Calculated properties

(SiO$_2$)$_{0.437}$(HfO$_2$)$_{0.414}$(La$_2$O$_3$)$_{0.149}$ glass was studied in r²SCAN+rVV10 (remark: a learned potential made the glass), where its harmonic specific heat at 100 K equals 0.155 J g⁻¹ K⁻¹, its harmonic specific heat at 150 K equals 0.227 J g⁻¹ K⁻¹, its harmonic specific heat at 200 K equals 0.283 J g⁻¹ K⁻¹, its harmonic specific heat at 250 K equals 0.327 J g⁻¹ K⁻¹, its harmonic specific heat at 300 K equals 0.361 J g⁻¹ K⁻¹ and its harmonic specific heat at 400 K equals 0.407 J g⁻¹ K⁻¹.
The Ra vacancy in Ra$_2$SrSe$_3$ [#164] (under the most favorable growth conditions for the defect) was studied in r²SCAN+rVV10 with HSE06 band edges, where its defect formation energy ΔH$_D$,q (q = +4, E$_F$ = E$_V$) equals 1.99 eV, its defect formation energy ΔH$_D$,q (q = +3, E$_F$ = E$_V$) equals 1.70 eV, its defect formation energy ΔH$_D$,q (q = +2, E$_F$ = E$_V$) equals 1.69 eV, its defect formation energy ΔH$_D$,q (q = +1, E$_F$ = E$_V$) equals 2.38 eV, its defect formation energy ΔH$_D$,q (q = 0, E$_F$ = E$_V$) equals 3.25 eV and its defect formation energy ΔH$_D$,q (q = -1, E$_F$ = E$_V$) equals 3.30 eV.
Within r²SCAN+U, double perovskite Sr$_2$CoUO$_6$ is found to have a shortest U–O bond length of 2.08 Å, a shortest Co–O bond length of 2.11 Å and a shortest Sr–O bond length of 2.52 Å.
Within HSE06, a wurtzite InAs(10$\bar{1}$0) slab (InAs termination above InAs, from the bulk band edges) is found to have a surface electron affinity of 4.7 eV. Measurements on InAs (phase not stated) find a surface electron affinity of 4.9 eV (vacuum-cleaved surface).
Within r²SCAN, TiO(SO$_4$) [#15] (remark: has imaginary modes; without LO-TO splitting) is found to have a highest-frequency Γ mode without LO–TO splitting of 1282 cm⁻¹.
KBe2(BO3)F2 [R-3c] was studied in r²SCAN, where its B/G ratio equals 1.32, its longitudinal sound velocity equals 6.66 km s⁻¹, its v$_t$ equals 4.09 km s⁻¹, its Debye-averaged speed of sound equals 4.51 km s⁻¹, its Θ$_D$ equals 593 K and its κ$_L$,min equals 1.6 W/(m·K).
Zr$_3$RhIr$_2$Zn$_3$ [#189] was studied in r²SCAN, where its average net Bader charge per Zr atom equals 1.65 e, its average net Bader charge per Rh atom equals -1.08 e, its average net Bader charge per Ir atom equals -1.86 e and its average net Bader charge per Zn atom equals -0.05 e.
Within r²SCAN, the (111) surface of Nb6AlSb [Pm-3] is found to have a vacuum work function of 3.7 eV.
Within r²SCAN, a Nd$_2$ScSi$_2$(310) slab [#127] is found to have a specific surface energy of 1.3 J/m^2.
Within PBEsol, Sc$_3$C$_2$ [#164] (at a pressure of 15 GPa) is found to have a density of states N(E) averaged over approximately E$_F$ ± 0.2 eV of 0.344 states/eV per atom.
Ca$_2$PtGeSi$_2$ [#69] was studied in r²SCAN, where its electric field gradient V$_{zz}$ at Ge equals -5.30 ×10²¹ V/m², its Ge quadrupolar coupling constant C$_Q$ (absolute value) equals 25.1 MHz, its maximum germanium nuclear quadrupole resonance (NQR) frequency equals 4.19 MHz and its electric field gradient V$_{zz}$ at Si equals -2.36 ×10²¹ V/m².
Within HSE06+D3, CO2 [P42/mnm] (at 1 GPa) (remark: doubtful: two programs disagree under rVV10) is found to have a reciprocal of the direction-averaged inverse hole effective mass of 2.845 m_0.
Au$_4$Al$_2$Sn [#166] was studied in r²SCAN, where its shortest Au–Al bond length equals 2.54 Å and its shortest Au–Sn bond length equals 2.75 Å.
Within BEEF-vdW, a SrZnO$_2$(100) slab [#62] (film thickness 11.6 Å) (remark: doubtful: the cells may differ in a second way, such as a distortion that only some of them made, so their differences needn't come from the stated change) is found to have a surface electron affinity of 4.2 eV.
HgZnSe$_2$ [#31] (for T = 300 K) was studied in r²SCAN+rVV10, where its cubic anharmonicity of the forces at classical thermal amplitudes as a percentage of the harmonic term equals 24, its 4ph percentage of the scattering rate of heat-carrying modes equals 36 and its off-diagonal contribution to lattice thermal conductivity in percent equals 11.
Within r²SCAN with HSE06 band edges, a substitutional Si impurity at the Ga site in CdGa$_4$P$_4$S [#160] (Wyckoff position 3a (0, 0, 0.4)) is found to have a (+/0) charge transition level above the VBM of 2.34 eV and a (+/0) charge transition level below the CBM of 0.02 eV.
Within HSE06, CrN [#139] (-3% [100] uniaxial strain) (remark: doubtful) is found to have a theoretical energy band gap of 0.8 eV.
C$_{16}$H$_2$Br$_2$F$_{10}$N$_4$ [#2] (at a pressure of 4 GPa) was studied in rVV10, where its reciprocal of the direction-averaged inverse hole effective mass equals 2.421 m_0.
ZrSnTe$_4$ [#36] was studied in r²SCAN+rVV10 and r²SCAN, where its maximum longitudinal piezoelectric modulus e equals 0.25 C/m2, its maximum longitudinal piezoelectric strain coefficient equals 7.9 pC/N, its maximum shear piezoelectric response d$_{shear}$ equals 16.1 pC/N, its abs(d$_h$) equals 4.8 pC/N, its longitudinal g$_{max}$ equals 67.8 mV m/N and its maximum k_t² equals 1.4 %.
Mg$_4$Ag$_{15}$Al [#123] was studied in r²SCAN, where its 400–700 nm absorption cross section per volume of a sphere in water in the small-particle limit equals 28 μm²/μm³ and its 700–1350 nm absorption cross section per volume of a sphere in water in the small-particle limit equals 0.56 μm²/μm³.
MnRuAuAl [F-43m] was studied in AM05 (remark: without LO-TO splitting), where its highest-frequency Γ mode without LO–TO splitting equals 284 cm⁻¹.
ScRu$_2$Al$_2$ [#127] was studied in r²SCAN, where its maximum ρλ over the transport axes equals 20.1 ×10⁻¹⁶ Ω m².
LiTiCoSi [F-43m] was studied in r²SCAN, where its average net Bader charge per Li atom equals 0.81 e, its average net Bader charge per Ti atom equals 1.27 e, its average net Bader charge per Co atom equals -1.22 e and its average net Bader charge per Si atom equals -0.86 e.
CuGaS$_2$(101) on top of CuAlS$_2$(101), lattice match 3 was studied in r²SCAN+rVV10, where its work of separation equals 0.62 J/m^2, its d$_{min}$ across the interface equals 2.17 Å and its interfacial dipole equals -0.03 eV.
Within r²SCAN, TiZn$_2$Ga [#123] is found to have an occupation n_3d per Ti atom of 3.3, a Ti 3d-band center vs. E$_F$ (occupied states) of -1.52 eV, an occupation n_3d per Zn atom of 9.9, a Zn 3d-band center vs. E$_F$ (occupied states) of -7.49 eV, an occupation n_4s per Ga atom of 1.4 and a Ga 4s-band center vs. E$_F$ (occupied states) of -6.79 eV.
Within r²SCAN, L12 PtNi3 [Pm-3m] (+1.5% biaxial strain in the (001) plane, other dimensions held) is found to have a lowest zone-center optical phonon frequency (negative if imaginary) of 141.1 cm⁻¹.
P63/mmc V2AlC(0001) on Pnnm PtO2(100) was studied in r²SCAN+rVV10, where its minimum atom–atom distance between film and substrate equals 1.87 Å and its interfacial dipole equals -2.15 eV.
La$_6$NiGe$_2$S$_{14}$ [#143] was studied in r²SCAN, where its phonon free energy at 50 K equals 35 meV atom⁻¹, its phonon free energy at 100 K equals 32 meV atom⁻¹, its phonon free energy at 200 K equals 14 meV atom⁻¹, its phonon free energy at 298 K equals -14 meV atom⁻¹, its phonon free energy at 600 K equals -141 meV atom⁻¹ and its phonon free energy at 1000 K equals -369 meV atom⁻¹.
Within PBEsol, Cs$_4$Sn$_3$PbSb$_4$ [#156] (remark: doubtful) is found to have a m$_e$* of 0.19 m_0.
Within HSE06, In3Ga3PAs5 [R3] is found to have a theoretical energy band gap of 0.5 eV.
Within r²SCAN with spin–orbit coupling, GeAsTe3 [P-31m] (remark: The undoped crystal's own electrons and holes change the coefficient by 10 μV/K or more up to 10¹⁹ per cm³ at 600 K and up to 10²⁰ at 900 K, and the second set's often at heavier doping and lower temperature too. Those values, of which some even have their sign reversed, hang on the gap, and on giving electrons and holes the same relaxation time. r2SCAN usually makes a gap too narrow. HSE06 gives these bands a gap of 0.53 eV) is found to have a Seebeck coefficient along a at zero doping and T = 300 K of -379 μV/K, a Seebeck coefficient along a at zero doping and T = 600 K of -178 μV/K, a Seebeck coefficient along a at zero doping and T = 900 K of -106 μV/K, a Seebeck tensor component S$_{cc}$ at 600 K without doping of -67 μV/K and a Seebeck tensor component S$_{cc}$ at 900 K without doping of -45 μV/K.
Sc3Ru3AsP2 [P-62m] was studied in r²SCAN, where its plasma frequency equals 4.03 eV, its rms band velocity at the Fermi level equals 5.41 ×10⁵ m/s, its product of resistivity and mean free path equals 17.1 ×10⁻¹⁶ Ω m², its minimum unscreened plasma frequency equals 1.69 eV, its maximum plasma energy ħω_p equals 6.56 eV and its best-axis ρλ equals 6.72 ×10⁻¹⁶ Ω m².